Calculated properties

Calculations on TiN in I4/mmm with PBE yield a unit cell volume (4 atoms) of 38.36 Å³.

With r²SCAN, we obtain for NaInSnO$_4$ in Pmc2$_1$ a unit cell volume (Z = 2) of 175.0 Å³.